DFT results

Crystal; Space group; Theory; Average nearest-neighbor distance at the 6-coordinate Sb site [Å]
Sb2Te2O7; C2/m; HSE06 hybrid DFT; 2.373